Simulation summary

| Compound | Space group | Case | Theory | Result |
|---|---|---|---|---|
| Y5RhPd4 | P4/mmm | (110) facet, t_film = 7.3 Å | DFT-HSE06 | computed band gap 0.0 eV |
| Rb2Y2SeS3 | P3m1 | - | r2SCAN+rVV10 | energy spacing of the two uppermost valence bands 0.00 eV |